Simulation summary

Task: estimate the r2SCAN meta-GGA result for RhCuSn4 (I4/mcm).
Answer: interband ε2 (0.5 eV) 47, interband ε2 (0.75 eV) 48, interband ε2 (1 eV) 57, interband ε2 (1.25 eV) 46, interband ε2 (1.5 eV) 43 and interband ε2 (2 eV) 30

Task: estimate the r2SCAN meta-GGA result for GaSrGe(0001) surface (#194).
Answer: surface energy 0.9 J/m²